DFT results

- orthorhombic ZnGaAlO4 (Imma, No. 74), n-type conduction: HSE06+SOC thermoelectric power at 900 K and a carrier density of 1e+18 cm⁻³ -491 uV/K, thermoelectric power at 900 K and a carrier density of 1e+19 cm⁻³ -295 uV/K, thermoelectric power at 900 K and a carrier density of 1e+20 cm⁻³ -122 uV/K
- Cu4Au5Al (P4/mmm): r2SCAN mean imaginary dielectric constant ε₂ due to interband transitions at wavelengths of 800 to 2500 nm 35
- amorphous GeO (atomic ratio Ge:O = 33.3:66.7), F substituting for O (FO): HSE06 (remark: this method missed its lab check; a learned potential made the glass; often inside a band) σ[ε_vert(0→-1) − E_VBM] over sites 0.14 eV
- hexagonal YTa6Sn6 (P6/mmm, No. 191): r2SCAN R at λ = 450 nm 46 %, R at λ = 550 nm 49 %, R at λ = 633 nm 52 %, R at λ = 650 nm 53 %
- θ-Al2Cu: EAM (force field) lowest ω_opt(Γ) (< 0 if imaginary) 62.07 cm⁻¹
- half-Heusler HfPdSn: r²SCAN+SOC spin-orbit splitting energy Δ0 of the valence band 0.001 eV, spin-splitting energy ΔE (VB) 37 meV, magnitude of the conduction-band spin splitting 0.00 meV, conduction-band spin-splitting coefficient α 0.06 eV Å
- TiCuZnAl (F-43m), on the lattice of TiPdZnAl: HSE03+SOC theoretical Eg 0.00 eV
- scheelite-type strontium chromate, O interstitial (O_{i}): r²SCAN with HSE06 band edges (remark: further charges may be stable) (+2/0) thermodynamic transition level below the conduction band edge 2.46 eV, (0/-2) thermodynamic transition level above the valence band edge 3.30 eV, (0/-2) thermodynamic transition level below the conduction band edge 0.55 eV
- MoSi2(101) on InN(10-10): r²SCAN+rVV10 with HSE06 band edges (remark: this method failed a lab check: a barrier's change between two metals on one substrate) Ec − EF at the interface -0.647 eV, EF − Ev at the interface 1.33 eV
- monoclinic C10H8Br2CuN2 (C2/c, No. 15): r²SCAN+rVV10 Bader partial charge averaged over N sites -1.31 e, Bader partial charge averaged over H sites 0.10 e, Bader partial charge averaged over Cu sites 0.97 e, Bader partial charge averaged over C sites 0.20 e, Bader partial charge averaged over Br sites -0.58 e
- tetragonal Ni5AsTe2 (I4/mmm, No. 139): r2SCAN N(E) within ~0.2 eV of EF 0.667 states/eV per atom
- monoclinic Sr4Ga2Bi5 (P2/m, No. 10): r²SCAN+rVV10 bare intraband plasma frequency ħω_p 3.32 eV, minimum Drude plasma frequency over polarization directions 2.75 eV, energy of the lowest plasmon mode 11.19 eV, αs (opaque sample) 49 %, T_vis of a 10 nm film 33 %, width of the hyperbolic region 0.00 eV
- NaMgAs(001) covered by Li3NbO4(100): r²SCAN+rVV10 work of separation 0.41 J/m², shortest interatomic distance across the interface 2.33 Å, dipole potential step across the interface -0.14 eV
- triclinic Sr3Ca5Mn5Ti3O24 (P1, No. 1): r²SCAN+U manganese 3d occupation number per atom 4.8, occupied Mn 3d band center relative to the valence band maximum -4.00 eV, titanium 3d occupation number per atom 1.9, occupied Ti 3d band center relative to the valence band maximum -3.21 eV, oxygen 2p occupation number per atom 5.1, occupied O 2p band center relative to the valence band maximum -2.22 eV
- tetragonal Sm2Mo2O7 (I41/a, No. 88): r²SCAN+U (remark: 4f levels left out; 4f moments left out) pressure coefficient of the band gap dE_g/dP -11.6 meV/GPa, theoretical change in band gap per unit volumetric strain 2.26 eV, theoretical volume deformation potential of the minimum direct band gap 1.37 eV, log-log slope of magnetic moment versus volume 0.16, incompressibility K 195 GPa
- trigonal Fe4CoPd (P3m1, No. 156): r2SCAN theoretical Eg 0.00 eV
- orthorhombic Ta5Mn (Cmmm, No. 65): LDA (remark: doubtful: it includes the strain energy of another functional's geometry) formation enthalpy 0.00 eV/atom
- tetragonal CdBeSe2 (I-42d, No. 122), n-type conduction: HSE06+SOC thermoelectric power at 900 K and a carrier density of 1e+18 cm⁻³ -426 uV/K, thermoelectric power at 900 K and a carrier density of 1e+19 cm⁻³ -235 uV/K, thermoelectric power at 900 K and a carrier density of 1e+20 cm⁻³ -87 uV/K
- monoclinic Tl2HgF8 (C2/m, No. 12): r2SCAN formation enthalpy -1.86 eV/atom
- LiAlS2 (R3m): r2SCAN G_VRH 20.53 GPa, isotropic Young's modulus in the Voigt–Reuss–Hill (VRH) scheme 55.72 GPa, single-crystal elastic constant C11 142.1 GPa, single-crystal elastic constant C12 49.54 GPa, single-crystal elastic constant C13 18.14 GPa, single-crystal elastic constant C33 132.1 GPa
- orthorhombic Cs4Ag2PBi (Amm2, No. 38): PBEsol V/N 37.9 Å3/atom
- tetragonal ordered TiIn0.75Al0.25 (P4/mmm, No. 123): r2SCAN aluminum 3p occupation number per atom 2.4, occupied Al 3p band centre relative to EF -2.87 eV
- cubic Sr2GaTiO6 (Fm-3m, No. 225): HSE06 theoretical energy gap for one spin direction 5.29 eV
- monoclinic Y2RhSi2 (C2/m, No. 12), neutral Si monovacancy (VSi) (next to 3 Rh, 1 Si and 5 Y), 30-atom simulation cell: PBEsol N(E) within ~0.4 eV of EF 0.622 states/eV per atom
- Li2CaH4 (I41/amd): HSE06 theoretical smallest valence-to-conduction band separation at the same k-point 3.48 eV, theoretical band gap including spin-orbit coupling 3.16 eV
- half-Heusler yttrium palladium bismuthide: r²SCAN shifted to the HSE06 gap direct contribution to the absorption coefficient at 589 nm 39 per μm, ideal solar cell efficiency η (thickness L = 0.5 μm, direct absorption) 5.2 %
- tetragonal MnCoAl5 (P4/mmm, No. 123): r2SCAN bare plasma frequency ωpl 5.13 eV, RMS Fermi velocity 7.30 ×10⁵ m/s, ρ0λ product 14.2 ×10⁻¹⁶ Ω m², ωp,min 4.96 eV, max. plasma freq. 5.21 eV, figure of merit ρλ along the optimal transport axis 13.4 ×10⁻¹⁶ Ω m²
- tetragonal Sr2Cu3Ga4Ge (P-4m2, No. 115): r2SCAN magnitude of the Ge quadrupole coupling constant 34.2 MHz, maximum germanium nuclear quadrupole resonance (NQR) frequency 5.70 MHz
- RuGe(100) covered by TiSi2(010) (Cmcm): r²SCAN+rVV10 shortest interatomic distance across the interface 2.37 Å, dipole potential step across the interface -0.180 eV
- orthorhombic MgPt2AuO6 (Cmmm, No. 65): r2SCAN V/N 11.6 Å3/atom
- triclinic Ca3Fe3N5 (P-1, No. 2), Ca 2p3/2 core level: HSE06 core-electron binding energy (CEBE) measured from the VB top 344.02 eV
- rutile-type zirconia: r²SCAN+SOC spin-splitting energy ΔE (VB) 0.00 meV, spin-splitting coefficient αVB 0.00 eV Å, magnitude of the conduction-band spin splitting 0.00 meV, conduction-band spin-splitting coefficient α 0.00 eV Å